- Al2CoMn (P4/mmm, tetragonal): PBEsol+DMFT electronic heat capacity coefficient γ 29.824 mJ/(mol K²)
- TiTaCr4 (F-43m): PBEsol+DMFT electronic heat capacity coefficient γ 10.224 mJ/(mol K²)
- NiZrGe (P63mc, hexagonal): PBEsol+DMFT electronic heat capacity coefficient γ 2.286 mJ/(mol K²)
- CoCu7 (Fmmm): PBEsol+DMFT electronic heat capacity coefficient γ 69.512 mJ/(mol K²)
- Ti2NbZr3Ge4 (Amm2, orthorhombic), -1.6% biaxial strain in the (100) plane: PBEsol+DMFT electronic heat capacity coefficient γ 22.68 mJ/(mol K²)
- In4Ni2Pt (R-3m, rhombohedral): PBEsol+DMFT electronic heat capacity coefficient γ 10.479 mJ/(mol K²)
- In2AlMnBa (P4/mmm, tetragonal): PBEsol+DMFT electronic heat capacity coefficient γ 7.545 mJ/(mol K²)
- CrZrGe (I4/mmm, tetragonal): PBEsol+DMFT (remark: not the ground state) electronic heat capacity coefficient γ 9.711 mJ/(mol K²)
- GaCu3TiTa (Amm2, orthorhombic): PBEsol+DMFT electronic heat capacity coefficient γ 15.936 mJ/(mol K²)
- CoIr2W (Ama2, orthorhombic): PBEsol+DMFT electronic heat capacity coefficient γ 9.580 mJ/(mol K²)
- Ni2Te (Cmcm), +1.5% biaxial strain in the (010) plane, other dimensions held: PBEsol+DMFT electronic heat capacity coefficient γ 12.189 mJ/(mol K²)
- Mo6Nb(10-11) surface (R-3m, rhombohedral), 7.6 Å film: PBEsol+DMFT electronic heat capacity coefficient γ 19.985 mJ/(mol K²)
- NbSn2Se3Te3 (P3m1, trigonal): PBEsol+DMFT electronic heat capacity coefficient γ 14.166 mJ/(mol K²)
- Ga2WNb2Ta (P4mm, tetragonal), 1 + 1 superlattice: PBEsol+DMFT electronic heat capacity coefficient γ 9.534 mJ/(mol K²)
- Rh2AlSi (P4/mmm, tetragonal): PBEsol+DMFT electronic heat capacity coefficient γ 3.280 mJ/(mol K²)
- MoNaCl6 (R-3, rhombohedral), +3% uniaxial strain along [0001], other dimensions held: PBEsol+DMFT electronic heat capacity coefficient γ 54.688 mJ/(mol K²)
- MgPt4Ni4 (I4/mmm): PBEsol+DMFT electronic heat capacity coefficient γ 50.580 mJ/(mol K²)
- AlTaNb (Imma, orthorhombic): PBEsol+DMFT electronic heat capacity coefficient γ 5.646 mJ/(mol K²)
- TiCoRuCu (F-43m): PBEsol+DMFT electronic heat capacity coefficient γ 29.168 mJ/(mol K²)
- hcp iron (Fe) (P63/mmc, hexagonal): PBEsol+DMFT electronic heat capacity coefficient γ 4.236 mJ/(mol K²); vs experiment: Fe (phase not stated): Sommerfeld coefficient = 5 mJ/(mol K²) (1 to 20 K)
- MoGeO2(11-20) surface (R-3m, rhombohedral), 5.6 Å film: PBEsol+DMFT electronic heat capacity coefficient γ 3.032 mJ/(mol K²)
- HfRu2In (Immm): PBEsol+DMFT electronic heat capacity coefficient γ 11.384 mJ/(mol K²)
- Ti2CoS4(100) surface (C2/m, monoclinic), 16.4 Å film: PBEsol+DMFT electronic heat capacity coefficient γ 23.352 mJ/(mol K²)
- V2CAl (R-3m): PBEsol+DMFT electronic heat capacity coefficient γ 10.264 mJ/(mol K²); vs experiment: V2CAl (MAX phase, P63/mmc): Sommerfeld coefficient = 9.08 mJ/(mol K²) (low-temperature heat capacity)
- NiCoZr2Sb2 (P-4m2, tetragonal), on the lattice of Zr2CoNiBi2: PBEsol+DMFT electronic heat capacity coefficient γ 7.170 mJ/(mol K²)
- IrAgNiCo (Pmm2, orthorhombic), -1% uniaxial strain along [010]: PBEsol+DMFT electronic heat capacity coefficient γ 59.36 mJ/(mol K²)
- CaMg2NiSe4 (Fmmm): PBEsol+DMFT electronic heat capacity coefficient γ 9.400 mJ/(mol K²)
- ZnPt2Co (P4mm, tetragonal): PBEsol+DMFT electronic heat capacity coefficient γ 61.60 mJ/(mol K²)
- PtNi3 (P63/mmc, hexagonal), on the lattice of Ni3Fe: PBEsol+DMFT electronic heat capacity coefficient γ 30.988 mJ/(mol K²)
- MoCoP2(11-20) surface (P63/mmc, hexagonal), 8.2 Å film: PBEsol+DMFT electronic heat capacity coefficient γ 8.524 mJ/(mol K²)
- PdFeSb4 (P21/c, monoclinic): PBEsol+DMFT electronic heat capacity coefficient γ 9.246 mJ/(mol K²)
- Ni3Sb4 (C2/m, monoclinic), at 7.5 GPa: PBEsol+DMFT electronic heat capacity coefficient γ 8.078 mJ/(mol K²)